## Ta5Cu (space group C2/m)
PET-OMat-S (machine-learned potential) results
unit-cell volume: 208.5 Å³
number of formula units Z: 2

## C15 ZrV2 (space group Fd-3m)
DFT-PBEsol results
unit-cell volume: 381.8 Å³
number of atoms in the cell: 24

## Sn2VMo2Se10 (space group P-3m1)
rVV10 results
unit-cell volume (Z = 1): 353.0 Å³
volume per atom: 23.53 Å³

## Ag2TaNbO6 (space group P4/m)
DFT-PBEsol results
unit-cell volume: 119.7 Å³
number of atoms in the cell: 10

## ReAlSn (space group P4/nmm)
DFT-r2SCAN results
unit-cell volume: 99.91 Å³
number of atoms in the cell: 6
volume per atom: 16.65 Å³

## YSc4GaN6 (space group P3m1)
DFT-HSE06 results
unit-cell volume (12 atoms): 137.8 Å³
volume per atom: 11.48 Å³

## rock-salt zirconium(III) nitride
DFT-PBEsol results
unit-cell volume: 94.96 Å³
number of atoms in the cell: 8
volume per atom: 11.87 Å³

## KMgAsI6 (space group P312)
r²SCAN+rVV10 results
unit-cell volume (Z = 1): 357.5 Å³

## CdZnO2 (space group P-4m2)
r²SCAN+rVV10 results
unit-cell volume: 55.32 Å³
number of formula units Z: 1

## InGa2Al2P5 (space group Imm2)
PET-MAD-S 1.6 (machine-learned potential) results
unit-cell volume: 427.5 Å³
number of atoms in the cell: 20

## Cs2TeSOF4 (space group Cm)
OFR2 results
unit-cell volume (Z = 2): 391.4 Å³

## In8PAs4Sb3 (space group R3m)
DFT-PBEsol results
unit-cell volume (hexagonal axes): 1450 Å³
number of formula units Z: 3

## BaSnO3 (space group P21/m)
DFT-r2SCAN results
unit-cell volume (10 atoms): 211.5 Å³
volume per atom: 21.15 Å³

## CsVTe2 (space group C2/c)
optPBE-vdW results
unit-cell volume: 649.0 Å³
number of atoms in the cell: 16

## BaCr2O4 (space group Fd-3m)
DFT-r2SCAN results
unit-cell volume: 743.1 Å³
number of atoms in the cell: 56

## In17TaSb6S36 (space group Pm)
HSEsol results
unit-cell volume: 1372 Å³
number of formula units Z: 1

## BaSrZr2O6 (space group Amm2)
DFT-PBEsol results
unit-cell volume: 284.8 Å³
number of formula units Z: 2
volume per atom: 14.24 Å³

## CoNiGeSi (space group Pmc21)
DFT-PBEsol results
unit-cell volume (Z = 2): 98.01 Å³

## HfZrVO6 (space group P3m1)
SevenNet-0 (machine-learned potential) results
unit-cell volume (Z = 1): 94.42 Å³

## LiH2PO4 (space group Pc)
r²SCAN+D4 results
unit-cell volume (Z = 2): 149.8 Å³

## Pb2Ge2STe3 (space group R3m)
LC-ωPBE results
unit-cell volume (hexagonal axes): 705.1 Å³
number of formula units Z: 3
volume per atom: 29.38 Å³

## Nb2Ga (space group I4/mmm)
PBEsol+SOC results
unit-cell volume (6 atoms): 100.4 Å³

## TaWNb2P4 (space group Fmm2)
DFT-HSE06 results
unit-cell volume (32 atoms): 488.6 Å³

## LaGa (space group Cmcm)
PET-OMAD-S (machine-learned potential) results
unit-cell volume: 387.3 Å³
number of formula units Z: 8
volume per atom: 24.21 Å³